Computed values

[r²SCAN] In3WN5 (indium tungsten nitride) (P21): cell volume (36 atoms) = 596.5 Å³
[AM05] AuAlO2 (gold aluminum oxide) (Pna21) (remark: doubtful: it relaxed to a cell whose proportions differ from the given one's by over 8%): cell volume = 213.9 Å³, number of formula units Z = 4
[r²SCAN] K2Si2B6O (R-3m): cell volume (hexagonal axes, Z = 3) = 422.7 Å³
[rev-vdW-DF2] Sn3Si3C4Ge2 (P3m1): cell volume (12 atoms) = 201.9 Å³